Computed values

Ru₄NbY₃ [P4/mmm]; DFT-r2SCAN; permittivity at 633 nm (ε1): 2.6; permittivity at 633 nm (ε2): 19
2H-molybdenum sulfide selenide [P6₃mc], Se_Mo, in the growth limit that most favours this defect; r2SCAN+rVV10 with HSE06 band edges (remark: further charges may be stable); formation energy with Fermi level at valence band top (charge +2): 4.12 eV; formation energy with Fermi level at valence band top (charge +1): 3.82 eV; formation energy with Fermi level at valence band top (charge 0): 3.62 eV; formation energy with Fermi level at valence band top (charge -1): 4.33 eV; formation energy with Fermi level at valence band top (charge -2): 5.60 eV
VCuSrTe₃ [P2₁/m]; r2SCAN+rVV10; states at the Fermi level: 0.47 per eV per atom
IrLaCaSr₂ [P4/mmm]; DFT-r2SCAN; energy of formation: -0.24 eV/atom
GaCuTeS [I2₁2₁2₁]; DFT-r2SCAN; mean electronic permittivity: 9.77
Ga₂Ru₃Sb₅ [I4/mmm]; r2SCAN+rVV10; density: 8.89 g/cm³; cohesive energy: 4.17 eV/atom; states at Fermi level: 0.115 per eV per atom
AgNaCl₃ [R3̄c]; DFT-r2SCAN; reflectance (450 nm): 11 %; reflectance (550 nm): 16 %; reflectance (633 nm): 16 %; reflectance (650 nm): 15 %
Nb₈SrO₁₄ [Pbam], (010)-oriented surface, top layer O, then O and 2 Nb and, on the other side, top layer 2 O, then 2 Nb and 4 O; DFT-r2SCAN; mean surface energy: 1.79 J/m²; mean tensile surface stress averaged over directions: 0.5 N/m
SnAu₂Pd₅ [I4/mmm]; r2SCAN+rVV10; density: 13.68 g/cm³; energy above competing phases: -17 meV/atom; cohesive energy: 4.50 eV/atom; states at Fermi level: 0.17 per eV per atom
Cs₂SiI₆ [Fm3̄m]; DFT-r2SCAN; energy of formation: -0.96 eV/atom
Al₂Ca₃P₄ [C2/c], Ca_Al; r2SCAN with HSE06 band edges (remark: further charges may be stable); transition level above valence band (0/-1): 0.15 eV; transition level below conduction band (0/-1): 1.77 eV
MgAl2Se4 [R-3m], interstitial Al, in the growth that favours it most; r2SCAN+rVV10 with HSE06 band edges (remark: further charges may be stable); formation energy with Fermi level at valence band top (charge +3): -1.13 eV; formation energy with Fermi level at valence band top (charge +2): -0.59 eV; formation energy with Fermi level at valence band top (charge +1): 0.08 eV; formation energy with Fermi level at valence band top (charge 0): 2.12 eV